{"compound": "hafnium zirconate", "space_group": "Pc, No. 7", "system": "tungsten-on-hafnium substitution neighboring a strontium-on-hafnium substitution (W_Hf–Sr_Hf), ordered alloy", "method": "r2SCAN", "binding energy for (Sr_Hf–W_Hf)× formed from Sr_Hf′′ + W_Hf•• (positive means attraction) [eV]": 0.86, "binding energy for (Sr_Hf–W_Hf)′ formed from Sr_Hf′′ + W_Hf• (positive means attraction) [eV]": 0.51, "binding energy for (Sr_Hf–W_Hf)′′ formed from Sr_Hf′′ + W_Hf× (positive means attraction) [eV]": 0.05, "binding energy for (Sr_Hf–W_Hf)′′′ formed from Sr_Hf′′ + W_Hf′ (positive means attraction) [eV]": -0.12}
{"compound": "SnMgP2", "space_group": "I-42d, No. 122", "system": "interstitial hydrogen atom (H_i), optimal growth conditions for forming the defect", "method": "r2SCAN with HSE06 band edges", "formation energy in the +1 charge state with the Fermi level at the valence band maximum [eV]": 0.36, "formation energy in the 0 charge state with the Fermi level at the valence band maximum [eV]": 2.14, "formation energy in the -1 charge state with the Fermi level at the valence band maximum [eV]": 3.34, "formation energy in the -2 charge state with the Fermi level at the valence band maximum [eV]": 6.17}
{"compound": "indium titanate", "space_group": "Pnma, No. 62", "method": "r2SCAN", "calculated lowest direct bandgap [eV]": 2.77}
{"compound": "In4Mg7", "space_group": "P-6m2, No. 187", "method": "r2SCAN", "real part of the dielectric function at 633 nm": -27, "imaginary part of the dielectric function at 633 nm": 47}
{"compound": "Nb2Si", "space_group": "I4/mcm, No. 140", "method": "r2SCAN", "transition temperature Tc calculated with μ* set to 0.10 [K]": 0.77, "transition temperature Tc calculated with μ* set to 0.16 [K]": 0.10}
{"compound": "InZnCuTi", "space_group": "Pmmm, No. 47", "method": "r2SCAN", "DOS(EF) [per eV per atom]": 0.39}
{"compound": "O in place of P at the interface of TiN(001) on InP(001)", "system": "1.43×10¹⁴ per cm²", "method": "HSE06", "remark": "a nearly equal site gives another shift; this method puts another site lower; a lone dopant may differ; an idealized interface; the same calculation in r2SCAN failed its lab check on Si and Ge", "energy difference ΔE (P site in the bulk-like region of InP minus main interfacial site) [eV]": 1.60, "relative energy (substituting for P in atomic layer 3 of InP, vs. main interface site) [eV]": 0.83, "relative energy when substituting for P in the first InP atomic layer (main interface site = 0) [eV]": -0.08}
{"compound": "HgCs2Br3Cl", "space_group": "Immm, No. 71", "method": "r2SCAN+rVV10", "mh* (∥ b) [m_e]": 0.31, "hole eff. mass (a direction) [m_e]": 0.76}
{"compound": "Co5Ni10O16", "space_group": "R-3m, No. 166", "method": "r2SCAN+U", "oxygen evolution overpotential η [V]": 0.62, "reaction free energy of the OH* → O* step [eV]": 1.85, "OH adsorption free energy [eV]": 1.41}
{"compound": "In4CuPd", "space_group": "P4/mmm, No. 123", "method": "r2SCAN", "enthalpy of formation [eV per atom]": -0.3}
{"compound": "InAg6Sb", "space_group": "Pmm2, No. 25", "method": "r2SCAN", "atomic volume [Å^3/atom]": 19}
{"compound": "CuFr4Si2O7", "space_group": "P-1, No. 2", "method": "r2SCAN", "hole eff. mass (a direction) [m_e]": 17}
{"compound": "MgAl2Se3S", "space_group": "Cm", "method": "r2SCAN", "remark": "doubtful", "directionally averaged hole effective mass (harmonic mean) [m_e]": 0.780}
{"compound": "tricalcium divanadate", "space_group": "C2/m, No. 12", "method": "HSE06", "atomic volume [Å^3/atom]": 13}
{"compound": "C6H12N2PdS4", "space_group": "P-1", "method": "HSE06+BSE", "E_opt (first bright exciton) [eV]": 2.404}
{"compound": "PtTaZr", "space_group": "P4/nmm, No. 129", "method": "PBEsol", "remark": "without LO-TO splitting", "top zone-centre optical mode [cm^-1]": 188}